Calculated properties

* rhombohedral thallium thulium sulfide (TlTmS$_{2}$) [R$\bar{3}$m, no. 166], p-type transport: r2SCAN + SOC thermopower at room temperature for a doping level of 1e+18 cm⁻³ 379 uV/K, thermopower at room temperature for a doping level of 1e+19 cm⁻³ 191 uV/K, thermopower at room temperature for a doping level of 1e+20 cm⁻³ 59 uV/K
* α-ZnP$_{2}$O$_{6}$, p-type transport: HSE06 + SOC thermopower at room temperature for a doping level of 1e+18 cm⁻³ 758 uV/K, thermopower at room temperature for a doping level of 1e+19 cm⁻³ 560 uV/K, thermopower at room temperature for a doping level of 1e+20 cm⁻³ 364 uV/K, thermopower at room temperature for a doping level of 1e+21 cm⁻³ 184 uV/K
* tetragonal tantalum rhodium indium antimonide (Ta$_{2}$Rh$_{2}$InSb) [I$\bar{4}$2d, no. 122], conduction electrons: r2SCAN + SOC (remark: The undoped crystal's own electrons and holes change the coefficient by 10 μV/K or more up to 10¹⁸ per cm³ at 900 K, and the second set's often at heavier doping and lower temperature too. Those values hang on the gap, and on giving electrons and holes the same relaxation time. HSE06 gives these bands a gap of 1.21 eV) thermopower at room temperature for a doping level of 1e+18 cm⁻³ -453 uV/K, thermopower at room temperature for a doping level of 1e+19 cm⁻³ -266 uV/K, thermopower at room temperature for a doping level of 1e+20 cm⁻³ -114 uV/K, thermopower at room temperature for a doping level of 1e+21 cm⁻³ -26 uV/K
* tetragonal MgCdSi$_{2}$As$_{4}$ [I$\bar{4}$, no. 82], p-type transport: HSE06 + SOC thermopower at room temperature for a doping level of 1e+18 cm⁻³ 396 uV/K, thermopower at room temperature for a doping level of 1e+19 cm⁻³ 223 uV/K, thermopower at room temperature for a doping level of 1e+20 cm⁻³ 126 uV/K, thermopower at room temperature for a doping level of 1e+21 cm⁻³ 66 uV/K